| formula | space group | theory | specific heat capacity at 300 K [kJ/(kg K)] |
|---|---|---|---|
| tetragonal ZrWO₄ | No. 141 | r2SCAN+U | 0.336 |
| trigonal Mg₃Nb₆O₁₁ | No. 164 | DFT-r2SCAN | 0.476 |
| tetragonal CuO | No. 131 | DFT-r2SCAN | 0.500 |